{"formula": "β-PdH", "xc": "r2SCAN", "conventional cell volume (8 atoms) [Å³]": 69.04, "volume per atom [Å³]": 8.630}
{"formula": "Sr2Ir2InSi", "sg": "P4mm", "xc": "r2SCAN", "unit cell volume [Å³]": 146.0, "number of formula units Z": 1}
{"formula": "Nb3Mo18Tc4S47", "sg": "Cm", "xc": "r²SCAN+rVV10", "volume of the conventional unit cell (144 atoms) [Å³]": 2628}
{"formula": "Ga2O3", "sg": "R-3", "xc": "LDA", "cell volume (hexagonal axes) [Å³]": 305.5, "number of formula units Z": 6}